{"formula": "dipotassium yttrium pentafluoride", "sg": "No. 62", "case": "mobile electrons", "xc": "r2SCAN+SOC", "S at carrier concentration 1e+18 cm⁻³ and T = 900 K [μV K⁻¹]": -560, "S at carrier concentration 1e+19 cm⁻³ and T = 900 K [μV K⁻¹]": -363, "S at carrier concentration 1e+20 cm⁻³ and T = 900 K [μV K⁻¹]": -177}
{"formula": "scandium sesquitelluride", "sg": "No. 11", "case": "mobile electrons", "xc": "HSE06+SOC", "S at carrier concentration 1e+18 cm⁻³ and T = 900 K [μV K⁻¹]": 25, "S at carrier concentration 1e+19 cm⁻³ and T = 900 K [μV K⁻¹]": -346, "S at carrier concentration 1e+20 cm⁻³ and T = 900 K [μV K⁻¹]": -311, "S at carrier concentration 1e+21 cm⁻³ and T = 900 K [μV K⁻¹]": -123}
{"formula": "intermetallic DyAuPb", "sg": "No. 216", "case": "mobile electrons", "xc": "r2SCAN+SOC", "remark": "The undoped crystal's own electrons and holes change the coefficient by 10 μV/K or more up to 10²⁰ per cm³ at 300 K, up to 10²⁰ at 600 K and up to 10²⁰ at 900 K, and the second set's often at heavier doping and lower temperature too. Those values hang on the overlap, and on giving electrons and holes the same relaxation time. r2SCAN can close a real gap. In the DFT code and without spin-orbit coupling, HSE06 gives these bands no gap", "S at carrier concentration 1e+18 cm⁻³ and T = 900 K [μV K⁻¹]": -59, "S at carrier concentration 1e+19 cm⁻³ and T = 900 K [μV K⁻¹]": -63, "S at carrier concentration 1e+20 cm⁻³ and T = 900 K [μV K⁻¹]": -90, "S at carrier concentration 1e+21 cm⁻³ and T = 900 K [μV K⁻¹]": -106}
{"formula": "Ba3Te2Se", "sg": "No. 71", "case": "holes", "xc": "r2SCAN+SOC", "S at carrier concentration 1e+18 cm⁻³ and T = 900 K [μV K⁻¹]": 675, "S at carrier concentration 1e+19 cm⁻³ and T = 900 K [μV K⁻¹]": 478, "S at carrier concentration 1e+20 cm⁻³ and T = 900 K [μV K⁻¹]": 286, "S at carrier concentration 1e+21 cm⁻³ and T = 900 K [μV K⁻¹]": 125}
{"formula": "monoclinic yttrium oxide hydroxide", "case": "holes", "xc": "r2SCAN+SOC", "S at carrier concentration 1e+18 cm⁻³ and T = 900 K [μV K⁻¹]": 755, "S at carrier concentration 1e+19 cm⁻³ and T = 900 K [μV K⁻¹]": 557, "S at carrier concentration 1e+20 cm⁻³ and T = 900 K [μV K⁻¹]": 361, "S at carrier concentration 1e+21 cm⁻³ and T = 900 K [μV K⁻¹]": 182}
{"formula": "barium aluminum oxide (BaAl4O7)", "sg": "No. 15", "case": "holes", "xc": "HSE06+SOC", "S at carrier concentration 1e+18 cm⁻³ and T = 900 K [μV K⁻¹]": 727, "S at carrier concentration 1e+19 cm⁻³ and T = 900 K [μV K⁻¹]": 529, "S at carrier concentration 1e+20 cm⁻³ and T = 900 K [μV K⁻¹]": 329, "S at carrier concentration 1e+21 cm⁻³ and T = 900 K [μV K⁻¹]": 118}
{"formula": "BaAs2F8", "sg": "No. 12", "case": "mobile electrons", "xc": "r2SCAN+SOC", "S at carrier concentration 1e+18 cm⁻³ and T = 900 K [μV K⁻¹]": -755, "S at carrier concentration 1e+19 cm⁻³ and T = 900 K [μV K⁻¹]": -556, "S at carrier concentration 1e+20 cm⁻³ and T = 900 K [μV K⁻¹]": -358, "S at carrier concentration 1e+21 cm⁻³ and T = 900 K [μV K⁻¹]": -163}
{"formula": "Cd2Sn2SbP3", "sg": "No. 5", "case": "mobile electrons", "xc": "r2SCAN+SOC", "remark": "The undoped crystal's own electrons and holes change the coefficient by 10 μV/K or more up to 10¹⁸ per cm³ at 900 K, and the second set's often at heavier doping and lower temperature too. Those values hang on the gap, and on giving electrons and holes the same relaxation time. r2SCAN usually makes a gap too narrow. HSE06 gives these bands a gap of 0.79 eV", "S at carrier concentration 1e+18 cm⁻³ and T = 900 K [μV K⁻¹]": -220, "S at carrier concentration 1e+19 cm⁻³ and T = 900 K [μV K⁻¹]": -151, "S at carrier concentration 1e+20 cm⁻³ and T = 900 K [μV K⁻¹]": -113}